Calculated properties

## D022 VAl3
r2SCANh results
spin moment of V: 0.00 μB